Calculated properties

When Se 3d5/2 core electrons in ScCuBaSe₃ (space group Cmcm) is calculated with HSE06, the EB referred to the valence-band maximum (VBM) is 52.80 eV.
We ran HSE06 + SOC on electrons in LiInRh4O8 (space group F-43m) and found that its absolute Seebeck coefficient S(T = 300 K) at doping level N = 1e+18 cm⁻³ is -509 μV K⁻¹, its absolute Seebeck coefficient S(T = 300 K) at doping level N = 1e+19 cm⁻³ is -313 μV K⁻¹, its absolute Seebeck coefficient S(T = 300 K) at doping level N = 1e+20 cm⁻³ is -136 μV K⁻¹ and its absolute Seebeck coefficient S(T = 300 K) at doping level N = 1e+21 cm⁻³ is -36 μV K⁻¹.
We ran r2SCAN+rVV10 shifted to the HSE06 gap on PuScNaBr₆ (space group P-31c) and found that its theoretical excess of the optical onset over the energy gap is 0.07 eV, its threshold energy for direct absorption of 10 per micrometer is 0.96 eV and its maximum theoretical PV efficiency for a 0.5-micrometer-thick absorber (direct absorption only) is 26.8 %.
We ran r2SCAN on Au₆MgCa (space group P4/mmm) and found that its density of states at the Fermi energy including spin-orbit interaction is 0.35 per eV per atom.